Formula  Space group  Theory  Median photon energy of the optical transitions [eV]
KNaLi$_{2}$Se$_{2}$  #99  HSE06+BSE  5.039